Calculated properties

| Compound | Symmetry | Functional | Remark | Result |
|---|---|---|---|---|
| intermetallic PdAu2 | No. 63 | PBEsol | - | cell volume 193.2 Å³; number of formula units Z 4; volume per atom 16.10 Å³ |
| intermetallic Pd4Au3Ag2In3 | No. 164 | r2SCAN | - | cell volume 207.6 Å³; number of formula units Z 1 |
| Nb3Mn2CoB (niobium manganese cobalt boride) | No. 227 | PBE | - | cell volume (Z = 16) 1564 Å³ |
| F6 Li1 Sb1 | No. 148 | r2SCAN | - | cell volume (hexagonal axes, Z = 3) 305.3 Å³ |
| CsCaLuF6 (cesium calcium lutetium fluoride) | No. 216 | r2SCAN+rVV10 | - | cell volume 679.3 Å³; number of formula units Z 4 |
| C1 Hf1 N1 W1 | No. 156 | PBEsol | - | cell volume (4 atoms) 43.98 Å³ |
| C1 N1 Ti4 | No. 119 | PET-MAD-S 1.6 (machine-learned potential) | - | cell volume (12 atoms) 155.3 Å³ |
| NaCaP (sodium calcium phosphide) | No. 216 | MS2 | - | cell volume 307.4 Å³; number of atoms in the cell 12 |
| L12 TiPd3 | No. 221 | EAM (force field) | - | cell volume 62.91 Å³; number of formula units Z 1; volume per atom 15.73 Å³ |
| TiMoTe4 (titanium molybdenum telluride) | No. 12 | rev-vdW-DF2 | - | cell volume 622.7 Å³; number of atoms in the cell 24 |
| BaSrBeAs2 (barium strontium beryllium arsenide) | No. 36 | HSE06 | - | cell volume (20 atoms) 577.0 Å³ |
| Sr5Nb3O13 (strontium niobium oxide) | No. 176 | r2SCAN | - | cell volume 711.9 Å³; number of formula units Z 2 |
| intermetallic MnNiAgIn | No. 99 | PBE | not the ground state | cell volume (Z = 1) 64.42 Å³ |
| Ba2ZrTiO6 (barium zirconium titanium oxide) | No. 225 | PET-OMAD-S (machine-learned potential) | - | cell volume 541.2 Å³; number of formula units Z 4 |
| ZrTe5 (zirconium telluride) | No. 63 | r2SCAN+D3(BJ) | - | cell volume (Z = 4) 809.8 Å³ |
| CrRhP (chromium rhodium phosphide) | No. 62 | r2SCAN | - | cell volume 161.5 Å³; number of atoms in the cell 12 |
| MgMnO2 (magnesium manganese oxide) | No. 12 | r2SCAN+U | - | cell volume 244.1 Å³; number of atoms in the cell 24; volume per atom 10.17 Å³ |
| Ba5W4O15 (barium tungsten oxide) | No. 164 | r2SCAN+rVV10 | - | cell volume 326.6 Å³; number of formula units Z 1 |
| rutile SnO2 | - | r2SCAN | - | cell volume 72.54 Å³; number of atoms in the cell 6 |
| Al1 H1 S1 | No. 187 | LDA | - | cell volume (3 atoms) 32.36 Å³ |
| Al1 S1 Sb1 Si1 | No. 156 | r2SCAN+D3(BJ) | - | cell volume 101.6 Å³; number of formula units Z 1; volume per atom 25.40 Å³ |
| Pt5Sn | C2/m | MACE-MPA-0 (machine-learned potential) | - | cell volume (Z = 2) 196.3 Å³ |
| PdGe2O6 | Pbcn | HSE06 | - | cell volume 341.6 Å³; number of formula units Z 4; volume per atom 9.490 Å³ |
| Ag1 Ba1 F1 S1 | No. 129 | PBEsol | - | cell volume 161.1 Å³; number of formula units Z 2; volume per atom 20.13 Å³ |
| ScF3 | Pm-3m | r2SCAN | - | cell volume 65.47 Å³; number of formula units Z 1; volume per atom 16.37 Å³ |
| NaFeSnO4 (sodium iron tin oxide) | No. 26 | HSE06 | - | cell volume (Z = 4) 314.7 Å³ |
| S3 Se1 Tl4 | No. 42 | PET-OMat-S (machine-learned potential) | - | cell volume 911.0 Å³; number of formula units Z 4; volume per atom 28.47 Å³ |
| Y4Th2HfO12 (yttrium thorium hafnium oxide) | No. 2 | r2SCAN | - | cell volume (19 atoms) 272.5 Å³; volume per atom 14.34 Å³ |
| WHfMo2S8 (tungsten hafnium molybdenum sulfide) | No. 187 | r2SCAN+D3(BJ) | - | cell volume 226.2 Å³; number of atoms in the cell 12; volume per atom 18.85 Å³ |
| GaScIn2N4 (gallium scandium indium nitride) | No. 65 | PBEsol | - | cell volume 183.8 Å³; number of formula units Z 2 |
| Sc3RuGa2Zn3 | P-62m | PBEsol | - | cell volume (Z = 1) 152.0 Å³; volume per atom 16.89 Å³ |
| intermetallic RuSn2 | No. 225 | vdW-DF-C09 | - | cell volume (Z = 4) 259.3 Å³ |